Calculated properties

Q: What does r2SCAN+rVV10 give for Ge5Se6 [R-3m]?
A: The unit cell volume (hexagonal axes) is 736.2 Å³, the number of formula units Z is 3 and the volume per atom is 22.31 Å³.